Calculations on SrLaFeO4 [I4mm, #107] with HSE yield a unit cell volume (14 atoms) of 188.7 Å³. With BEEF-vdW, we obtain for LaScNi4 [P6/mmm] a unit cell volume (6 atoms) of 103.7 Å³. Calculations on Au2In [I4/mcm] with SevenNet-0 (machine-learned potential) yield a cell volume of 260.7 Å³ and a number of atoms in the cell of 12. Calculations on zinc-blende ZnS with LDA yield a conventional cell volume (8 atoms) of 149.6 Å³. Calculations on SrPtSeO6 [P312, #149] with r²SCAN yield a volume of the unit cell of 119.7 Å³, a number of formula units Z of 1 and a volume per atom of 13.30 Å³. Calculations on Mo3Co2Ni [P-6m2, #187] with r²SCAN yield a cell volume (Z = 1) of 78.87 Å³. Calculations on AlBN2 [P3m1, #156] with BLYP yield a conventional cell volume of 34.13 Å³ and a number of atoms in the cell of 4. With GFN1-xTB (tight binding), we obtain for B3P2As [P3m1, #156] a volume of the unit cell (Z = 1) of 73.95 Å³ and a volume per atom of 12.32 Å³. Calculations on Pt2Se3S [P-3m1, #164] with r2SCAN+rVV10 yield a volume of the unit cell of 247.7 Å³ and a number of formula units Z of 2. With GFN1-xTB (tight binding), we obtain for SiC [Pmm2, #25] a cell volume V (8 atoms) of 90.87 Å³ and a volume per atom of 11.36 Å³. With r²SCAN, we obtain for Ni4Pd5 [Immm, #71] a unit cell volume of 238.9 Å³, a number of atoms in the cell of 18 and a volume per atom of 13.27 Å³. With RPBE, we obtain for TaN [I41md, #109] a conventional cell volume (Z = 4) of 88.80 Å³.